When CaY2Pd [Cmcm] is calculated with r2SCAN, the plasma frequency is 2.07 eV, the rms Fermi velocity is 2.36 ×10⁵ m/s, the resistivity times mean free path is 29.0 ×10⁻¹⁶ Ω m², the lowest plasma frequency is 1.70 eV, the highest plasma frequency is 2.29 eV and the resistivity times mean free path along best axis is 25.2 ×10⁻¹⁶ Ω m². When LiTlBa2Mg4W2O24P4 [C2] is calculated with r2SCAN+rVV10, the density is 5.23 g/cm³, the energy above competing phases is 50 meV/atom and the cohesive energy is 5.70 eV/atom. When Hg3MgSr2 [Cm] (constrained to the Sr2MgIn3 lattice) is calculated with GAM, the computed band gap is 0.0 eV. We ran r2SCAN+rVV10 on PS2F [Pnna] and found that its highest phonon frequency is 822 cm-1, its highest longitudinal phonon frequency at gamma is 822 cm-1, its mean phonon frequency is 321 cm-1, its Debye temperature of the mean phonon frequency is 617 K, its widest phonon gap is 130 cm-1 and its zero point energy is 59.8 meV/atom. When UBa2KSe5 [Immm] is calculated with r2SCAN+rVV10, the electrons per atom (filled shells, K 3p) is 6.0, the band centre from the valence band top (filled shells, K 3p) is -14.06 eV, the electrons per atom (filled shells, Ba 5p) is 6.0, the band centre from the valence band top (filled shells, Ba 5p) is -12.78 eV, the electrons per atom (filled shells, U 6d) is 2.8 and the electrons per atom (filled shells, U 5f) is 2.9. When AlAgYCa [F-43m] is calculated with r2SCAN, the plasma frequency is 4.62 eV, the rms Fermi velocity is 5.94 ×10⁵ m/s and the resistivity times mean free path is 14.4 ×10⁻¹⁶ Ω m². We ran r2SCAN+U on Nd2CoS2O14Te2 [P-1] and found that its sizes of spin moments without 4f moments (with spin-orbit coupling, Co) is 2.64 μB and its net spin moment without 4f moments (with spin-orbit coupling) is 3.00 μB per formula unit. When dilithium oxide (Li2O) [Fm-3m] (-0.5% uniaxial deformation along [001]) is calculated with PBEsol, the density is 2.067 g/cm³, the mean distance to the nearest neighbour is 1.983 Å, the shortest distance from Li to its first shell of neighbours is 1.983 Å, the longest distance from Li to its first shell of neighbours is 1.983 Å and the mean transverse strain is 0.048 %. Experiment gives unstrained Li2O (Fm-3m) a density of 2010 kg/m³ (298 K, theoretical density). We ran r2SCAN on AgPt2Mg3 [P4/mmm] and found that its elastic constant (C11) is 163 GPa, its elastic constant (C12) is 65.5 GPa, its elastic constant (C13) is 89.2 GPa, its elastic constant (C33) is 111 GPa, its elastic constant (C44) is 69.5 GPa and its elastic constant (C66) is 52.6 GPa. We ran r2SCAN on Ga6ZnCa2(110) surface [C2/m] (15.1 Å thick layer) and found that its work function is 3.3 eV. We ran HSE06 + spin-orbit coupling on electrons in La3AsS6 [Cmc21] and found that its Seebeck coefficient at 900 K (doping 1e+18 per cm³) is -729 μV/K, its Seebeck coefficient at 900 K (doping 1e+19 per cm³) is -530 μV/K, its Seebeck coefficient at 900 K (doping 1e+20 per cm³) is -332 μV/K and its Seebeck coefficient at 900 K (doping 1e+21 per cm³) is -137 μV/K. When Nb3Pt(110) deposited on ZrS3(001) is calculated with r2SCAN+rVV10 (remark: this method failed a lab check: work of separation), the work of separation is 3.00 J/m².